DFT results

- monoclinic ScPaCa2P4 [P2/m, #10]: HSE06 computed bandgap energy 0.81 eV
- Sr3LuScO6 [Cmcm]: HSE06 computed bandgap energy 4.33 eV
- trigonal ZrSeS [P3m1, #156], on the r2SCAN+rVV10 structure: G0W0 from PBE computed bandgap energy 1.50 eV; vs experiment: ZrSeS (P-3m1): band gap 1.46 eV (single crystal, n-type, approximate)
- rhombohedral PbMgF6 [R-3, #148], on the lattice of CdPbF6: HSE06 computed bandgap energy 5.08 eV
- tetragonal Ca3BN3 [P4/mmm, #123]: r2SCAN computed bandgap energy 0.88 eV
- α-NbO2 [I41/a, #88]: BLYP computed bandgap energy 0.44 eV; vs experiment: band gap 0.88 eV
- rhombohedral MgBaS2O8 [R-3, #148], +2.4% biaxial strain in the (10-10) plane: r²SCAN+D3(BJ)-ATM computed bandgap energy 6.78 eV
- Sr4Sn5W2O12 [R-3], no spin: r2SCAN computed bandgap energy 0.00 eV